Calculated properties

PW91 predicts that Ag3MgLi2 [P-3m1, #164] (remark: doubtful: it includes the strain energy of another functional's geometry) has an E_mix (ref. MgAg and LiAg, both Pm-3m) of -0.640 meV per atom.
PW91 predicts that Ag3Mg2Li [P-3m1, #164] (remark: doubtful: it includes the strain energy of another functional's geometry) has an E_mix (ref. MgAg and LiAg, both Pm-3m) of -3.423 meV per atom.